DFT results

MgHf₂Pd₉ [P4/mmm], Zn incorporated on the Pd sublattice (Zn_Pd) (site 2 of 4), 1 in 18; GGA-PBEsol; density of states within about 0.4 eV of the Fermi level: 0.314 states/eV per atom